{"compound": "La3CdAlS7", "space_group": "P63", "method": "DFT-r2SCAN", "m_h* (ab plane) [m0]": 2.8, "hole mass parallel to the c-axis [m0]": 1.8}
{"compound": "CaScIn2", "space_group": "Fm-3m", "method": "DFT-r2SCAN", "mean Bader effective charge Q_B of Ca [e]": 1.28, "mean Bader effective charge Q_B of Sc [e]": 1.36, "mean Bader effective charge Q_B of In [e]": -1.32}
{"compound": "MnLaOTe2", "space_group": "C2/m", "method": "DFT-r2SCAN", "first moment of the normalized lanthanum partial phonon density of states [1/cm]": 113, "first moment of the normalized manganese partial phonon density of states [1/cm]": 159, "first moment of the normalized oxygen partial phonon density of states [1/cm]": 320, "first moment of the normalized tellurium partial phonon density of states [1/cm]": 94}
{"compound": "BiPbAsO5", "space_group": "P-1", "method": "DFT-r2SCAN", "formation enthalpy [eV atom⁻¹]": -1.43}
{"compound": "silver bismuth copper fluoride AgBiCuF6", "space_group": "C2/c", "method": "DFT-r2SCAN", "formation enthalpy [eV atom⁻¹]": -1.94}
{"compound": "gold indium sulfide AuInS2", "space_group": "P2/c", "method": "DFT-r2SCAN", "VB1–VB2 splitting [eV]": 0.98}
{"compound": "Nb-Ni-Ru-Sn compound Nb2NiRuSn2", "space_group": "I-42d", "method": "DFT-r2SCAN", "principal EFG component V_zz at the Nb site [×10²¹ V/m²]": 3.34, "Nb quadrupolar asymmetry parameter η_Q": 0.97, "size of the Nb NMR quadrupolar coupling C_Q [MHz]": 25.8, "maximum niobium nuclear quadrupole resonance (NQR) frequency [MHz]": 3.96, "principal EFG component V_zz at the Ni site [×10²¹ V/m²]": -0.62, "Ni quadrupolar asymmetry parameter η_Q": 0.00}
{"compound": "Sc-Mn compound ScMn2", "space_group": "Cmcm", "method": "DFT-r2SCAN", "density [g/cm³]": 4.95, "decomposition energy (negative if stable) [meV atom⁻¹]": 7, "cohesive energy E_c [eV atom⁻¹]": 3.62, "DOS at the Fermi level [per eV per atom]": 0.60}
{"compound": "ZnCu2GeS4", "space_group": "Ama2", "system": "+1.5% biaxial (100) strain at constant perpendicular cell length", "method": "DFT-r2SCAN", "average distance from each atom to its closest neighbor [angstrom]": 2.274, "d_min(S–first shell) [angstrom]": 2.234, "longest center-to-vertex distance in the S coordination polyhedron [angstrom]": 2.527}
{"compound": "lithium niobium oxide Li11Nb12O36", "space_group": "P1", "method": "DFT-HSE06", "calculated bandgap energy [eV]": 2.37}
{"compound": "calcium nickel platinum germanide Ca2Ni3PtGe4", "space_group": "P-4m2", "method": "DFT-r2SCAN", "formation enthalpy [eV atom⁻¹]": -0.61}
{"compound": "V-Al compound V2Al", "space_group": "I4/mmm", "method": "DFT-HSE06", "volume per atom [Å³ per atom]": 13.9}
{"compound": "ordered Sr0.25Ca0.75Mg2", "space_group": "R3m", "method": "DFT-r2SCAN", "absorptive part ε_2 of the interband dielectric function averaged from 800 to 2500 nm": 37}
{"compound": "Ca3Ga3Ge2", "space_group": "Cmcm", "method": "DFT-r2SCAN", "per-atom electron population of the occupied Ga(4s) states": 1.2, "centre of gravity of the occupied Ga 4s states with respect to the Fermi energy [eV]": -6.88, "per-atom electron population of the occupied Ga(4p) states": 2.6, "centre of gravity of the occupied Ga 4p states with respect to the Fermi energy [eV]": -2.95, "per-atom electron population of the occupied Ge(4s) states": 1.3, "centre of gravity of the occupied Ge 4s states with respect to the Fermi energy [eV]": -9.12}
{"compound": "gadolinium gold germanide Gd2AuGe", "space_group": "Amm2", "method": "DFT-r2SCAN", "DOS(E_F) (with SOC) [per eV per atom]": 0.53}
{"compound": "palladium boride Pd3B", "space_group": "Pnma", "method": "DFT-r2SCAN", "Pd-4d N(E_F) per eV per Pd atom": 0.28, "B-2p N(E_F) per eV per B atom": 0.27}